DFT results

Compound & Symmetry & Functional & Result \\
\hline
CaAcOsO6 & P312 & DFT (r2SCAN) & conventional cell volume (9 atoms) 137.7 Å³ \\
La2Pt2Si3Ge & Amm2 & DFT (r2SCAN) & conventional cell volume 320.0 Å³; number of formula units Z 2; volume per atom 20.00 Å³ \\
lanthanum yttrium niobium oxide LaYNb2O8 & C2 & DFT-PBE & conventional cell volume (Z = 2) 322.0 Å³; volume per atom 13.42 Å³ \\
InAl3Sb3As & P3m1 & DFT-PBEsol & conventional cell volume 231.1 Å³; number of formula units Z 1; volume per atom 28.89 Å³ \\
In2Al2AsP3 & P3m1 & DFT (r2SCAN) & conventional cell volume 189.0 Å³; number of formula units Z 1; volume per atom 23.63 Å³ \\
potassium tantalum niobium oxide K3TaNb2O9 & P4/mmm & DFT-PBEsol & conventional cell volume (Z = 1) 190.2 Å³ \\
tungsten molybdenum telluride WMoTe4 & P-6m2 & DFT (r2SCAN) & conventional cell volume (6 atoms) 162.2 Å³ \\
Hf2SnSTe5 & Cm & r²SCAN+D3(BJ) & conventional cell volume (18 atoms) 558.1 Å³ \\
C15 TbAl2 & - & DFT (r2SCAN) & conventional cell volume 484.6 Å³; number of atoms in the cell 24 \\
Ba2TiOS3 & Immm & DFT (r2SCAN) & conventional cell volume (14 atoms) 316.6 Å³ \\
orthorhombic tridymite (SiO2) & C2221 & PET-OMat-S (machine-learned potential) & conventional cell volume 375.1 Å³; number of atoms in the cell 24 \\
LaYCo4 intermetallic & Pmmm & DFT (r2SCAN) & conventional cell volume 112.0 Å³; number of atoms in the cell 6 \\
zirconium molybdenum niobium nitride ZrMo2NbN4 & P4/mmm & DFT (r2SCAN) & conventional cell volume (8 atoms) 85.95 Å³ \\
AgBTe2 & I-42d & DFT (r2SCAN) & conventional cell volume 388.3 Å³; number of formula units Z 4; volume per atom 24.27 Å³ \\
Rb2CaThO4 & P2/m & r²SCAN+D4+SOC & conventional cell volume 146.3 Å³; number of atoms in the cell 8 \\
ScHf2Pb2N2 & P-3m1 & DFT (r2SCAN) & conventional cell volume (Z = 1) 133.0 Å³ \\
rock salt SnS & Fm-3m & revPBE & conventional cell volume 208.0 Å³; number of formula units Z 4 \\
Ca2Ga3 & Immm & DFT (r2SCAN) & conventional cell volume 229.4 Å³; number of formula units Z 2 \\
LuAg2 & I4/mmm & DFT (r2SCAN) & conventional cell volume 120.4 Å³; number of formula units Z 2 \\
Ti2Si2N5 & R-3m & r²SCAN+rVV10 & conventional cell volume (hexagonal axes, Z = 3) 270.0 Å³ \\
TaAu3 & Fm-3m & PW91 & conventional cell volume 281.2 Å³; number of atoms in the cell 16 \\
mercury chromium oxide Hg2CrO5 & C2/m & DFT (r2SCAN) & conventional cell volume (32 atoms) 534.7 Å³ \\
YNiGa intermetallic & P6_3/mmc & hybrid DFT (HSE06) & conventional cell volume (Z = 2) 111.7 Å³ \\
cesium beryllium antimonide Cs4BeSb2 & R-3m & hybrid DFT (HSE06) & conventional cell volume (hexagonal axes) 1071 Å³; number of formula units Z 3; volume per atom 51.00 Å³ \\